DFT results

[G0W0 from r2SCAN (with r2SCAN's spin-orbit coupling added)] MoCs2TeF12 [No. 1]: minimum vertical band gap from one-shot GW with spin-orbit coupling = 5.43 eV, computed minimum direct gap minus fundamental gap from G0W0 with spin-orbit coupling = 0.02 eV
[G0W0 from r2SCAN (with r2SCAN's spin-orbit coupling added)] LiSrAs [Pnma]: minimum vertical band gap from one-shot GW with spin-orbit coupling = 2.16 eV, computed minimum direct gap minus fundamental gap from G0W0 with spin-orbit coupling = 0.00 eV
[G0W0 from r2SCAN (with r2SCAN's spin-orbit coupling added)] Ge5Si3O16 [No. 65]: minimum vertical band gap from one-shot GW with spin-orbit coupling = 5.82 eV, computed minimum direct gap minus fundamental gap from G0W0 with spin-orbit coupling = 0.00 eV
[G0W0 from r2SCAN (with r2SCAN's spin-orbit coupling added)] CuAu-ordered AlGaAs2 [No. 115]: minimum vertical band gap from one-shot GW with spin-orbit coupling = 2.04 eV, computed minimum direct gap minus fundamental gap from G0W0 with spin-orbit coupling = 0.06 eV
[G0W0 from r2SCAN (with r2SCAN's spin-orbit coupling added)] Nb2AsO6F [No. 74]: minimum vertical band gap from one-shot GW with spin-orbit coupling = 2.94 eV, computed minimum direct gap minus fundamental gap from G0W0 with spin-orbit coupling = 0.05 eV
[G0W0 from r2SCAN (with r2SCAN's spin-orbit coupling added)] AgInAl2As2S2 [P-4m2]: minimum vertical band gap from one-shot GW with spin-orbit coupling = 1.87 eV, computed minimum direct gap minus fundamental gap from G0W0 with spin-orbit coupling = 0.00 eV
[G0W0 from r2SCAN (with r2SCAN's spin-orbit coupling added)] NbNaO2 [No. 194]: minimum vertical band gap from one-shot GW with spin-orbit coupling = 2.39 eV, computed minimum direct gap minus fundamental gap from G0W0 with spin-orbit coupling = 0.07 eV
[G0W0 from r2SCAN (with r2SCAN's spin-orbit coupling added)] Cs5SiBiAs2 [No. 11]: minimum vertical band gap from one-shot GW with spin-orbit coupling = 1.26 eV, computed minimum direct gap minus fundamental gap from G0W0 with spin-orbit coupling = 0.09 eV
[G0W0 from r2SCAN (with r2SCAN's spin-orbit coupling added)] SbBF8 [No. 63]: minimum vertical band gap from one-shot GW with spin-orbit coupling = 10.08 eV, computed minimum direct gap minus fundamental gap from G0W0 with spin-orbit coupling = 0.00 eV
[G0W0 from r2SCAN (with r2SCAN's spin-orbit coupling added)] CdMgAs4 [No. 22]: minimum vertical band gap from one-shot GW with spin-orbit coupling = 1.58 eV, computed minimum direct gap minus fundamental gap from G0W0 with spin-orbit coupling = 0.00 eV